Q: What does HSE06 give for Al2S3 in R-3c?
A: The cell volume V (hexagonal axes, 30 atoms) is 513.9 Å³.